NbRh2Pt (P4/mmm, #123) by TM => ΔE_f -0.61 eV per atom
ZnGaF5 (Immm, #71) by r²SCAN => ΔE_f -2.71 eV per atom
FeCo3B4 (Pm, #6) by r²SCAN => ΔE_f -0.26 eV per atom
ordered Mg0.25Hg0.25Zn0.25Cd0.25Te (Cm, #8) by AM05 => ΔE_f -0.43 eV per atom
CaMgAg (C2/m, #12) by r²SCAN => ΔE_f -0.24 eV per atom
Zr2PtNiSi4 (Cmc21), Cmc21 order with 100% unlike pairs by LDA (remark: doubtful: it includes the strain energy of another functional's geometry) => ΔE_f -0.57 eV per atom
TaO(AsO4) (Pnma, #62) by HSE => ΔE_f -2.13 eV per atom
InTi4N3 (P6_3/mmc, #194) by r²SCAN => ΔE_f -1.60 eV per atom
BaPtP2 (P2/m, #10) by BEEF-vdW => ΔE_f -0.91 eV per atom
Ca2Pd3Au (R-3m, #166) by LDA => ΔE_f -0.75 eV per atom
K2B2S5 (Pnma, #62) by r2SCAN+rVV10 => ΔE_f -0.91 eV per atom
Ca3Zr5O13 (P-1, #2) by r²SCAN => ΔE_f -3.56 eV per atom
rubidium iodate (RbIO3) (R3m, #160) by r²SCAN => ΔE_f -1.01 eV per atom
C10H18Cl4CoN2O2 (P-1, #2) by r2SCAN+rVV10 => ΔE_f -0.41 eV per atom
Sb2B2PAs3 (Cm, #8) by GGA-PBEsol => ΔE_f 0.12 eV per atom
HfTaNbCu (F-43m) by SevenNet-l3i5 (machine-learned potential) => ΔE_f 0.14 eV per atom